Zn$_2$BeO$_3$ [No. 44] was studied in PET-OMat-S (machine-learned potential), where its volume of the conventional unit cell equals 123.9 Å³ and its number of formula units Z equals 2.
Os$_3$ThNdSi$_3$ [No. 129] was studied in r²SCAN, where its volume of the conventional unit cell (Z = 2) equals 297.6 Å³.
Within r²SCAN, ordered Ag$_2$Te$_{0.75}$Se$_{0.25}$ [No. 1] is found to have a volume of the conventional unit cell of 280.7 Å³ and a number of atoms in the cell of 12.
Within MACE-MPA-0 (machine-learned potential), LiNGeO [R-3] is found to have a volume of the conventional unit cell (hexagonal axes, 72 atoms) of 954.6 Å³.